First-principles data

r2SCAN predicts that cobalt triantimonide skutterudite has a share of the heat-carrying phonons' scattering that is by four-phonon collisions at 300 K by the Boltzmann equation in r2SCAN of 3.7 %.
r2SCAN predicts that CrWO4 (C2/m) (temperature: 300) has a share of the heat-carrying phonons' scattering that is by four-phonon collisions at 300 K by the Boltzmann equation in r2SCAN of 2.5 % and a free path beyond which half of the heat is carried at 300 K by the Boltzmann equation in r2SCAN of 82.3 nm.